Calculated properties

PuOs₂ (P6₃/mmc) | DFT-PBEsol | average DOS within approximately ±0.4 eV of the Fermi level: 2.175 states/eV per atom | spin polarisation near the Fermi level: 57.25 % | highest spin moment of any atom: 4.521 μ_B
La6Ir3Sb (P21/m) | DFT-r2SCAN | Drude plasma frequency: 1.65 eV | root-mean-square Fermi velocity: 2.31 ×10⁵ m/s | product of resistivity and mean free path: 44.9 ×10⁻¹⁶ Ω m² | minimum unscreened plasma frequency: 1.39 eV | Drude plasma energy (maximum over directions): 1.88 eV | product of resistivity and electron mean free path along the most favourable axis: 34.5 ×10⁻¹⁶ Ω m²
Ca3MgSe4 (Pm-3m) | DFT (LDA) | harmonic mean of the directional hole effective masses: 0.309 m0 | highest phonon frequency at q = 0 for the cell used in the calculation: 228.3 cm⁻¹
Ag₂Zn (I4/mmm), spin polarisation off | r2SCAN+rVV10 | average volume per atom: 15.8 Å3/atom